Computed values

At the r2SCAN+rVV10 level, MgZn2Cl6 [C2/m] (biaxially strained by -2.25% in the (001) plane) shows a first-shell Zn bond distance (max.) of 2.469 angstrom and an out-of-plane strain ε_⊥ for the (001) orientation of 2.679 %.